DFT results

Formula, Space group, Case, Theory, Remark, Result
MgCdTe₂, R3m, -, LDA, -, theoretical lowest direct bandgap 1.258 eV
Mo11Cr5, Pm, -, r²SCAN, -, μ_0M_s 0.012 T; DOS spin polarization at EF 2 %
SrRuPdSn₂, P4/nmm, -, r²SCAN, -, theoretical band gap 0.0 eV
(001) copper(II) tantalate surface, P1̄, 11.9 Å thin film, HSE12s, not the ground state, magnetic moment 0.1 μB/atom
CaHfBi, P4/nmm, -, r²SCAN+rVV10, -, imaginary part of the interband dielectric function at 0.5 eV 0.31; imaginary part of the interband dielectric function at 0.75 eV 3.9; imaginary part of the interband dielectric function at 1 eV 9.9; imaginary part of the interband dielectric function at 1.25 eV 14; imaginary part of the interband dielectric function at 1.5 eV 19; imaginary part of the interband dielectric function at 2 eV 13
Ba2InSn2, C2/m, -, r²SCAN, -, absorption cross section per unit volume of a small sphere in water from 400 to 700 nm 12 μm²/μm³; absorption cross section per unit volume of a small sphere in water from 700 to 1350 nm 3.9 μm²/μm³
ScZr2Co, Pnma, "(001) surface, 8.5 Å film", HSE06, doubtful: it includes the strain energy of another functional's geometry, E_surf 1.8 J/m²
La₃GaO, C2/m, "neutral oxygen monovacancy, pure-element reservoirs, 30-atom supercell", r²SCAN, -, ΔEf 6.3 eV
Li₅BiO₅, C2/m, -, r²SCAN, -, electron Fröhlich coupling constant 2.59; conduction-band polaron binding energy 167 meV; polaron-renormalized electron effective mass 0.98 m_0; valence-band Fröhlich constant 4.30; stabilisation energy of the hole polaron 287 meV; average LO phonon energy 62 meV
Rh₃Pt₃Au₂Zn₄, I4/mmm, -, PBEsol, -, incompressibility 208 GPa
Sr2CuO2Br2, I4/mmm, -, HSE06+D3, -, formation energy from the elements -2.2 eV/atom
(112̄0) CdAlSbTe surface, R3m, "outermost layer CdAlSbTe, subsurface CdAlSbTe", r²SCAN+rVV10, -, E_surf 0.5 J/m²